First-principles data

compound	space group	system	functional	remark	result	observed
Ge1 Ni2	P6_3/mmc, #194	Mo-for-Ge substitution (MoGe), x_Mo = 25%	MGGAC	-	DOS within ~0.4 eV of E_F 0.696 states/eV per atom	-
Pd2 Ru1 Y4	R-3m, #166	-	r2SCAN	-	mean net atomic charge of Y from Bader analysis 1.53 e; mean net atomic charge of Ru from Bader analysis -1.85 e; mean net atomic charge of Pd from Bader analysis -2.13 e	-
YScInAl	P4mm	-	r2SCAN	-	ρλ product along the least favorable axis 26.8 ×10⁻¹⁶ Ω m²	-
Mg4OTe3	R3m	-	r2SCAN	without LO-TO splitting	maximum zone-center phonon frequency (no LO-TO splitting) 608 cm⁻¹	-
In1 Na1 Se2	R-3m, #166	Pb-for-In substitution (PbIn), 1-in-7 replacement	LDA	doubtful	total spin magnetic moment of the cell 0.005 μ_B; largest single-site spin moment (m_max) 0.001 μ_B	-
KNa2LiFe2Ti2Si8O24	Cc	-	HSE06	-	theoretical bandgap energy 2.5 eV	-
Au2 P2 Sb1	C2/m, #12	-	r2SCAN	-	reflectance at a wavelength of 450 nm 47 %; reflectance at a wavelength of 550 nm 48 %; reflectance at a wavelength of 633 nm 53 %; reflectance at a wavelength of 650 nm 54 %	-
K6Co2O7	P21/c	-	r2SCAN+U	-	maximum sphere-projected spin moment 2.91 μ_B; total energy of the lowest non-AM ordering minus that of the lowest AM ordering -150 meV per magnetic atom	-
non-crystalline Hf-La-O-N (cation ratio Hf:La = 74:26, N/(N+O) = 0.27)	-	-	r2SCAN+rVV10	a learned potential made the glass	k_min(300 K) in the Cahill-Pohl model 0.80 W/m-K; Cahill-Pohl lower limit to the thermal conductivity at high T 0.87 W/m-K; longitudinal speed of sound 4.48 km s⁻¹; transverse sound velocity 2.29 km s⁻¹	-
Os2 Si3	Pbcn, #60	vacant Os site (VOs), multiplicity 4, Wyckoff letter c, fractional position 0, 0.04, 0.25	r2SCAN with HSE06 band edges	further charges may be stable	photoluminescence linewidth at room temperature for recombination of a valence-band hole with the defect in charge state 0 0.29 eV	-
Bi3S4Cl	C2/m	-	r2SCAN+rVV10	-	m*_DOS (electrons) 0.18 m0; effective density of states at the conduction band edge at room temperature 1.9e+18 per cm³; energy difference between the first and second conduction bands 0.78 eV; hole effective mass m_h* 0.38 m0; hole density-of-states effective mass 0.50 m0; VB effective density of states at room temperature 8.8e+18 per cm³	-
RaBa2PbTe4	Cmmm	-	r2SCAN	-	average volume per atom 43 Å^3/atom	-
O12 P3 Sn1 Ta1	R3c, #161	-	r2SCAN	-	Bader volume averaged over Sn sites 9.1 Å³; Bader volume averaged over Ta sites 8.9 Å³; Bader volume averaged over P sites 2.7 Å³; Bader volume averaged over O sites 16.5 Å³	-
Ba7 Bi2 O2 Pd1	I4/mmm, #139	-	r2SCAN+rVV10	-	electric field gradient (EFG) V_zz at bismuth nuclei -10.3 ×10²¹ V/m²; Bi quadrupolar asymmetry parameter η_Q 0.00; Bi NQCC (absolute value) 105 MHz; highest-frequency Bi NQR line 17.5 MHz; electric field gradient (EFG) V_zz at oxygen nuclei 2.36 ×10²¹ V/m²; O quadrupolar asymmetry parameter η_Q 0.00	-
ZnMo6Te6	C2	-	r2SCAN+rVV10	-	theoretical electronic band gap E_g with SOC included 0.00 eV	-
ordered AgGaS1.5Te0.5	C2, #5	(010) in-plane biaxial strain of +0.75%	r2SCAN	-	theoretical E_g^dir 1.323 eV	-
orthorhombic BaGe2	-	-	r2SCAN+rVV10	-	theoretical bandgap energy 0.7 eV	band gap = 1.0 eV (orthorhombic)
Ni2InGa5	Immm	-	r2SCAN	-	Ni 3d partial density of states at the Fermi level per eV per Ni atom 0.38; In 5s partial density of states at the Fermi level per eV per In atom 0.084; In 5p partial density of states at the Fermi level per eV per In atom 0.25; Ga 4s partial density of states at the Fermi level per eV per Ga atom 0.076; Ga 4p partial density of states at the Fermi level per eV per Ga atom 0.19	-
Co1 Hf2 Zn1	P4/mmm, #123	-	r2SCAN	-	Hf 5d partial density of states at the Fermi level per eV per Hf atom 1.12; Co 3d partial density of states at the Fermi level per eV per Co atom 0.38; Zn 3d partial density of states at the Fermi level per eV per Zn atom 0.020	-
AsP	P2/m	-	r2SCAN+rVV10	-	shear modulus G 19.8 GPa; Young modulus 48.2 GPa; Poisson's coefficient ν 0.22; mass per unit volume 4.00 g/cm³; K 20.5 GPa; elastic anisotropy index Aᵁ 6.5	-
H6 Pd1 Rb2	Fm-3m, #225	-	HSE06+BSE	-	energy of the lowest optically active exciton 3.742 eV; n at 589 nm including e–h interaction 1.958	-
interface between PtSi and Si(110)	-	-	r2SCAN with HSE06 band edges	-	φ_Bn 0.709 eV; φ_Bp 0.410 eV	PtSi on Si: Schottky barrier for electrons = 0.85 eV (n-type, lightly doped), Schottky barrier for holes = 0.24 eV (p-type Si, usual value; regions of higher barrier coexisted, internal photoemission)
O12 Sn1 V4	C2, #5	-	r2SCAN	-	mean on-site force constant Φ_ii of Sn 385 N/m; mean on-site force constant Φ_ii of V 764 N/m; mean on-site force constant Φ_ii of O 266 N/m	-
Y2(CN2)3	R-3c	self-trapped hole	r2SCAN	-	polaron binding energy 0.54 eV; E_t − E_v 1.34 eV; strain energy of the distorted lattice 0.80 eV; hopping barrier 0.27 eV	-